DFT results

trigonal BaSn<sub>2</sub>S<sub>2</sub> in P-3m1, #164; DFT-r2SCAN; magnetic moment: 0.00 μB/formula unit
CsBi2F7 in Cmmm; DFT-r2SCAN; net magnetic moment: 0.00 μB per formula unit